With r²SCAN+rVV10, we obtain for bilayer LiClO2 (remark: this method failed a lab check: normal stiffness) a perpendicular interlayer spring constant per unit area (k$_{⊥}$) of 57.5 GPa/nm.

With r²SCAN+rVV10, we obtain for 2L-NiS$_{2}$ a perpendicular interlayer spring constant per unit area (k$_{⊥}$) of 62.2 GPa/nm, an interlayer shear stiffness of 73.4 GPa/nm and a vertical separation Δz from the lower layer's top atom to the upper layer's bottom atom of 2.311 Å.

Calculations on 2L-VAgP$_{2}$Se$_{6}$ with r²SCAN+rVV10 yield a perpendicular interlayer spring constant per unit area (k$_{⊥}$) of 48.1 GPa/nm, an interlayer shear stiffness of 11.9 GPa/nm and a vertical separation Δz from the lower layer's top atom to the upper layer's bottom atom of 3.209 Å.

With r²SCAN+rVV10, we obtain for bilayer CrPSe4 a perpendicular interlayer spring constant per unit area (k$_{⊥}$) of 47.0 GPa/nm, an interlayer shear stiffness of 17.4 GPa/nm and a vertical separation Δz from the lower layer's top atom to the upper layer's bottom atom of 2.557 Å.

Calculations on bilayer NbCrSe5 with r²SCAN+rVV10 yield a perpendicular interlayer spring constant per unit area (k$_{⊥}$) of 54.8 GPa/nm, an interlayer shear stiffness of 35.3 GPa/nm and a vertical separation Δz from the lower layer's top atom to the upper layer's bottom atom of 0.437 Å.